{"compound": "Rb₃CuO₂", "space_group": "P2₁/c", "system": "hole-type charge carriers", "method": "r²SCAN + SOC", "remark": "The undoped crystal's own electrons and holes change the coefficient by 10 μV/K or more up to 10¹⁸ per cm³ at 900 K, and the second set's often at heavier doping and lower temperature too. Those values hang on the gap, and on giving electrons and holes the same relaxation time. r2SCAN usually makes a gap too narrow. HSE06 gives these bands a gap of 3.05 eV; The holes are so heavy that they may hop rather than move in bands, which the calculation assumes", "highest power factor over relaxation time (300 K) [×10¹⁰ W/(m K² s)]": 1.2, "highest power factor over relaxation time (600 K) [×10¹⁰ W/(m K² s)]": 1.2, "highest power factor over relaxation time (900 K) [×10¹⁰ W/(m K² s)]": 1.0}
{"compound": "RbVO₂(SeO₄)·3H₂O", "space_group": "P2₁", "system": "CB electrons", "method": "r²SCAN + SOC", "highest power factor over relaxation time (300 K) [×10¹⁰ W/(m K² s)]": 17, "highest power factor over relaxation time (600 K) [×10¹⁰ W/(m K² s)]": 23, "highest power factor over relaxation time (900 K) [×10¹⁰ W/(m K² s)]": 24}
{"compound": "hexagonal La2O2S", "space_group": "P-3m1", "system": "holes", "method": "HSE06 + SOC", "highest power factor over relaxation time (with a coefficient of at least 100 microvolt per K, 300 K) [×10¹⁰ W/(m K² s)]": 9.7}
{"compound": "K₂TiS₃", "space_group": "C2/c", "system": "CB electrons", "method": "r²SCAN + SOC", "highest power factor over relaxation time (300 K) [×10¹⁰ W/(m K² s)]": 18, "highest power factor over relaxation time (600 K) [×10¹⁰ W/(m K² s)]": 25, "highest power factor over relaxation time (900 K) [×10¹⁰ W/(m K² s)]": 28}
{"compound": "gray As", "system": "CB electrons", "method": "r²SCAN + SOC", "remark": "The undoped crystal's own electrons and holes change the coefficient by 10 μV/K or more up to 10²⁰ per cm³ at 300 K, up to 10²¹ at 600 K and up to 10²¹ at 900 K, and the second set's often at heavier doping and lower temperature too. Those values, of which some even have their sign reversed, hang on the overlap, and on giving electrons and holes the same relaxation time. r2SCAN can close a real gap. HSE06 gives these bands no gap", "highest power factor over relaxation time (300 K) [×10¹⁰ W/(m K² s)]": 5.6, "highest power factor over relaxation time (600 K) [×10¹⁰ W/(m K² s)]": 23, "highest power factor over relaxation time (900 K) [×10¹⁰ W/(m K² s)]": 46}
{"compound": "Cs2AgBiCl6 double perovskite", "space_group": "Fm-3m", "system": "holes", "method": "r²SCAN + SOC", "highest power factor over relaxation time (300 K) [×10¹⁰ W/(m K² s)]": 16, "highest power factor over relaxation time (600 K) [×10¹⁰ W/(m K² s)]": 36, "highest power factor over relaxation time (900 K) [×10¹⁰ W/(m K² s)]": 50}
{"compound": "Al(TeO3)F", "space_group": "P21/c", "system": "holes", "method": "HSE06 + SOC", "highest power factor over relaxation time (900 K) [×10¹⁰ W/(m K² s)]": 36}
{"compound": "Cs2Se3", "space_group": "Cmc21", "system": "holes", "method": "HSE06 + SOC", "highest power factor over relaxation time (300 K) [×10¹⁰ W/(m K² s)]": 7.2, "highest power factor over relaxation time (600 K) [×10¹⁰ W/(m K² s)]": 8.3, "highest power factor over relaxation time (900 K) [×10¹⁰ W/(m K² s)]": 7.4}
{"compound": "half-Heusler NdPdBi", "system": "hole-type charge carriers", "method": "r²SCAN + SOC", "remark": "The undoped crystal's own electrons and holes change the coefficient by 10 μV/K or more up to 10¹⁹ per cm³ at 300 K, up to 10¹⁹ at 600 K and up to 10²⁰ at 900 K, and the second set's often at heavier doping and lower temperature too. Those values, of which some even have their sign reversed, hang on the gap, and on giving electrons and holes the same relaxation time. In the DFT code and without spin-orbit coupling, HSE06 gives these bands a gap of 0.35 eV", "highest power factor over relaxation time (with a coefficient of at least 100 microvolt per K, 900 K) [×10¹⁰ W/(m K² s)]": 18}
{"compound": "Ba2MgGe2O7", "space_group": "P-421m", "system": "holes", "method": "HSE06 + SOC", "remark": "The holes are so heavy that they may hop rather than move in bands, which the calculation assumes", "highest power factor over relaxation time (300 K) [×10¹⁰ W/(m K² s)]": 7.2}
{"compound": "Cd₂OS", "space_group": "I4̄2d", "system": "CB electrons", "method": "r²SCAN + SOC", "remark": "The undoped crystal's own electrons and holes change the coefficient by 10 μV/K or more up to 10¹⁸ per cm³ at 900 K, and the second set's often at heavier doping and lower temperature too. Those values hang on the gap, and on giving electrons and holes the same relaxation time. r2SCAN usually makes a gap too narrow. HSE06 gives these bands a gap of 1.33 eV", "highest power factor over relaxation time (300 K) [×10¹⁰ W/(m K² s)]": 1.3, "highest power factor over relaxation time (600 K) [×10¹⁰ W/(m K² s)]": 3.6, "highest power factor over relaxation time (900 K) [×10¹⁰ W/(m K² s)]": 6.6}
{"compound": "rock-salt SmBi", "system": "CB electrons", "method": "r²SCAN + SOC", "remark": "The undoped crystal's own electrons and holes change the coefficient by 10 μV/K or more up to 10²¹ per cm³ at 300 K, up to 10²¹ at 600 K and up to 10²¹ at 900 K, and the second set's often at heavier doping and lower temperature too. Those values hang on the overlap, and on giving electrons and holes the same relaxation time. r2SCAN can close a real gap. In the DFT code and without spin-orbit coupling, HSE06 gives these bands no gap", "highest power factor over relaxation time (300 K) [×10¹⁰ W/(m K² s)]": 1.6, "highest power factor over relaxation time (600 K) [×10¹⁰ W/(m K² s)]": 6.2, "highest power factor over relaxation time (900 K) [×10¹⁰ W/(m K² s)]": 13}
{"compound": "AgBi₃O₂(PO₄)₂", "space_group": "P1", "system": "CB electrons", "method": "r²SCAN + SOC", "highest power factor over relaxation time (300 K) [×10¹⁰ W/(m K² s)]": 6.8, "highest power factor over relaxation time (600 K) [×10¹⁰ W/(m K² s)]": 15, "highest power factor over relaxation time (900 K) [×10¹⁰ W/(m K² s)]": 20}
{"compound": "CuPtRhS₄", "space_group": "Imma", "system": "CB electrons", "method": "HSE06 + SOC", "highest power factor over relaxation time (300 K) [×10¹⁰ W/(m K² s)]": 14, "highest power factor over relaxation time (600 K) [×10¹⁰ W/(m K² s)]": 39, "highest power factor over relaxation time (900 K) [×10¹⁰ W/(m K² s)]": 67}
{"compound": "AgPS", "space_group": "Pnma", "system": "electrons", "method": "HSE06 + SOC", "highest power factor over relaxation time (300 K) [×10¹⁰ W/(m K² s)]": 22, "highest power factor over relaxation time (600 K) [×10¹⁰ W/(m K² s)]": 48, "highest power factor over relaxation time (900 K) [×10¹⁰ W/(m K² s)]": 70}
{"compound": "TlScMo₂O₈", "space_group": "P3̄m1", "system": "CB electrons", "method": "r²SCAN + SOC", "highest power factor over relaxation time (300 K) [×10¹⁰ W/(m K² s)]": 15, "highest power factor over relaxation time (600 K) [×10¹⁰ W/(m K² s)]": 29, "highest power factor over relaxation time (900 K) [×10¹⁰ W/(m K² s)]": 39}
{"compound": "Cu₉SbAs₂S₁₂", "space_group": "I4̄2m", "system": "CB electrons", "method": "r²SCAN + SOC", "remark": "The undoped crystal's own electrons and holes change the coefficient by 10 μV/K or more up to 10²⁰ per cm³ at 300 K, up to 10²⁰ at 600 K and up to 10²¹ at 900 K, and the second set's often at heavier doping and lower temperature too. Those values, of which some even have their sign reversed, hang on the overlap, and on giving electrons and holes the same relaxation time. r2SCAN can close a real gap. HSE06 gives these bands a gap of 0.62 eV", "highest power factor over relaxation time (300 K) [×10¹⁰ W/(m K² s)]": 3.1, "highest power factor over relaxation time (600 K) [×10¹⁰ W/(m K² s)]": 11, "highest power factor over relaxation time (900 K) [×10¹⁰ W/(m K² s)]": 17}
{"compound": "BaZnPb", "space_group": "P63/mmc", "system": "holes", "method": "r²SCAN + SOC", "remark": "The undoped crystal's own electrons and holes change the coefficient by 10 μV/K or more up to 10²⁰ per cm³ at 300 K, up to 10²⁰ at 600 K and up to 10²¹ at 900 K, and the second set's often at heavier doping and lower temperature too. Those values, of which some even have their sign reversed, hang on the overlap, and on giving electrons and holes the same relaxation time. r2SCAN can close a real gap", "highest power factor over relaxation time (300 K) [×10¹⁰ W/(m K² s)]": 1.7, "highest power factor over relaxation time (600 K) [×10¹⁰ W/(m K² s)]": 5.3, "highest power factor over relaxation time (900 K) [×10¹⁰ W/(m K² s)]": 7.7}
{"compound": "ZrSnO₄", "space_group": "C2/c", "system": "CB electrons", "method": "HSE06 + SOC", "highest power factor over relaxation time (300 K) [×10¹⁰ W/(m K² s)]": 7.1, "highest power factor over relaxation time (600 K) [×10¹⁰ W/(m K² s)]": 19, "highest power factor over relaxation time (900 K) [×10¹⁰ W/(m K² s)]": 34}
{"compound": "C₁₁H₉CuIN₃O", "space_group": "P1̄", "system": "hole-type charge carriers", "method": "r²SCAN + SOC", "remark": "The undoped crystal's own electrons and holes change the coefficient by 10 μV/K or more up to 10¹⁹ per cm³ at 900 K, and the second set's often at heavier doping and lower temperature too. Those values, of which some even have their sign reversed, hang on the gap, and on giving electrons and holes the same relaxation time. r2SCAN usually makes a gap too narrow. HSE06 gives these bands a gap of 2.62 eV; The holes are so heavy that they may hop rather than move in bands, which the calculation assumes", "highest power factor over relaxation time (300 K) [×10¹⁰ W/(m K² s)]": 0.053, "highest power factor over relaxation time (600 K) [×10¹⁰ W/(m K² s)]": 0.033, "highest power factor over relaxation time (900 K) [×10¹⁰ W/(m K² s)]": 0.042}
{"compound": "CuAlSeS", "space_group": "I2₁2₁2₁", "system": "CB electrons", "method": "HSE06 + SOC", "highest power factor over relaxation time (with a coefficient of at least 100 microvolt per K, 300 K) [×10¹⁰ W/(m K² s)]": 1.9, "highest power factor over relaxation time (with a coefficient of at least 100 microvolt per K, 600 K) [×10¹⁰ W/(m K² s)]": 9.8, "highest power factor over relaxation time (with a coefficient of at least 100 microvolt per K, 900 K) [×10¹⁰ W/(m K² s)]": 24}
{"compound": "Ba₂MgGa₂P₄", "space_group": "C2/m", "system": "hole-type charge carriers", "method": "HSE06 + SOC", "highest power factor over relaxation time (300 K) [×10¹⁰ W/(m K² s)]": 23, "highest power factor over relaxation time (600 K) [×10¹⁰ W/(m K² s)]": 46, "highest power factor over relaxation time (900 K) [×10¹⁰ W/(m K² s)]": 65}
{"compound": "Ge₂SiO₆", "space_group": "C2/c", "system": "hole-type charge carriers", "method": "HSE06 + SOC", "remark": "The holes are so heavy that they may hop rather than move in bands, which the calculation assumes", "highest power factor over relaxation time (300 K) [×10¹⁰ W/(m K² s)]": 17, "highest power factor over relaxation time (600 K) [×10¹⁰ W/(m K² s)]": 21, "highest power factor over relaxation time (900 K) [×10¹⁰ W/(m K² s)]": 21}
{"compound": "CuAlSiSe₄", "space_group": "I4̄", "system": "CB electrons", "method": "r²SCAN + SOC", "highest power factor over relaxation time (300 K) [×10¹⁰ W/(m K² s)]": 10, "highest power factor over relaxation time (600 K) [×10¹⁰ W/(m K² s)]": 33, "highest power factor over relaxation time (900 K) [×10¹⁰ W/(m K² s)]": 55}
{"compound": "stannite-type Cu₂ZnSiS₄", "system": "hole-type charge carriers", "method": "HSE06 + SOC", "highest power factor over relaxation time (with a coefficient of at least 100 microvolt per K, 300 K) [×10¹⁰ W/(m K² s)]": 11}
{"compound": "KCN", "space_group": "Pmmn", "system": "holes", "method": "r²SCAN + SOC", "highest power factor over relaxation time (300 K) [×10¹⁰ W/(m K² s)]": 7.8, "highest power factor over relaxation time (600 K) [×10¹⁰ W/(m K² s)]": 18, "highest power factor over relaxation time (900 K) [×10¹⁰ W/(m K² s)]": 23}
{"compound": "Ca₂BN₂Cl", "space_group": "Pnma", "system": "CB electrons", "method": "r²SCAN + SOC", "highest power factor over relaxation time (with a coefficient of at least 100 microvolt per K, 300 K) [×10¹⁰ W/(m K² s)]": 2.8, "highest power factor over relaxation time (with a coefficient of at least 100 microvolt per K, 600 K) [×10¹⁰ W/(m K² s)]": 8.5}
{"compound": "KZn2(BO3)Cl2", "space_group": "R32", "system": "electrons", "method": "HSE06 + SOC", "highest power factor over relaxation time (300 K) [×10¹⁰ W/(m K² s)]": 2.9, "highest power factor over relaxation time (600 K) [×10¹⁰ W/(m K² s)]": 8.0, "highest power factor over relaxation time (900 K) [×10¹⁰ W/(m K² s)]": 14}
{"compound": "ZnSc₂O₄ spinel", "system": "CB electrons", "method": "HSE06 + SOC", "highest power factor over relaxation time (300 K) [×10¹⁰ W/(m K² s)]": 2.8, "highest power factor over relaxation time (600 K) [×10¹⁰ W/(m K² s)]": 7.5, "highest power factor over relaxation time (900 K) [×10¹⁰ W/(m K² s)]": 13}
{"compound": "CdPd3O4", "space_group": "Pm-3n", "system": "electrons", "method": "r²SCAN + SOC", "remark": "The undoped crystal's own electrons and holes change the coefficient by 10 μV/K or more up to 10²¹ per cm³ at 300 K, up to 10²¹ at 600 K and up to 10²¹ at 900 K, and the second set's often at heavier doping and lower temperature too. Those values, of which some even have their sign reversed, hang on the overlap, and on giving electrons and holes the same relaxation time. r2SCAN can close a real gap", "highest power factor over relaxation time (300 K) [×10¹⁰ W/(m K² s)]": 10, "highest power factor over relaxation time (600 K) [×10¹⁰ W/(m K² s)]": 10, "highest power factor over relaxation time (900 K) [×10¹⁰ W/(m K² s)]": 6.2}
{"compound": "AgBiSnS₃", "space_group": "P2₁/m", "system": "CB electrons", "method": "r²SCAN + SOC", "remark": "The undoped crystal's own electrons and holes change the coefficient by 10 μV/K or more up to 10¹⁸ per cm³ at 900 K, and the second set's often at heavier doping and lower temperature too. Those values hang on the gap, and on giving electrons and holes the same relaxation time. r2SCAN usually makes a gap too narrow. HSE06 gives these bands a gap of 1.23 eV", "highest power factor over relaxation time (with a coefficient of at least 100 microvolt per K, 300 K) [×10¹⁰ W/(m K² s)]": 14}
{"compound": "Ag₂HgGeS₄", "space_group": "I4̄2m", "system": "CB electrons", "method": "HSE06 + SOC", "highest power factor over relaxation time (300 K) [×10¹⁰ W/(m K² s)]": 1.6, "highest power factor over relaxation time (600 K) [×10¹⁰ W/(m K² s)]": 4.3, "highest power factor over relaxation time (900 K) [×10¹⁰ W/(m K² s)]": 7.8}